Ca(OH)F [Pmn2₁] by r²SCAN → hole effective mass along the a axis 2.2 m0, c-axis hole effective mass 14 m0, effective mass of holes in the b direction 50 m0
BiCdNpO₆ [P3̄1c] by r²SCAN → m* of holes parallel to the (001) plane 3.1 m0, c-axis hole effective mass 0.95 m0
AgF₂ [Pbcn] by r²SCAN+rVV10 → c-axis hole effective mass 4.5 m0, hole effective mass along the a axis 15 m0, effective mass of holes in the b direction 42 m0
Zn₄Se₃S [R3m] by r²SCAN → m* of holes parallel to the (001) plane 0.53 m0, c-axis hole effective mass 2.8 m0
C₇H₄N₂O₂Se [P2₁] by r²SCAN+rVV10 → hole effective mass along the a axis 2.6 m0, hole effective mass perpendicular to the ab plane 11 m0, effective mass of holes in the b direction 14 m0
NaSn₂VCl₈ [P2/m] by r²SCAN+U+rVV10 → valence-band hole effective mass at an angle of 9° to the reciprocal axis c* 0.69 m0, effective mass of holes in the b direction 2.1 m0, hole effective mass m_h* at 9° from [100] 2.1 m0
alpha-NaFeO₂ [R3̄m] by r²SCAN+U → m* of holes parallel to the (001) plane 2.1 m0
Na2AgIrF8 [P2/m] by r²SCAN → hole effective mass along the a axis 30 m0